Boltzmann equation in r2SCAN+U gives ordered K$_{0.5}$Na$_{0.5}$NiO$_2$ [P2$_1$/c] a share of the lattice thermal conductivity that is tunnelling between modes at 300 K by the Boltzmann equation in r2SCAN+U of 6.00 % and a mean width of the phonons, as a share of their frequency, at 300 K by the Boltzmann equation in r2SCAN+U of 1.70 %.
Boltzmann equation in r2SCAN+U gives ordered Ba$_{0.5}$Sr$_{0.5}$CuO$_2$ [P4/mmm] a share of the lattice thermal conductivity that is tunnelling between modes at 300 K by the Boltzmann equation in r2SCAN+U of 4.03 % and a mean width of the phonons, as a share of their frequency, at 300 K by the Boltzmann equation in r2SCAN+U of 2.77 %.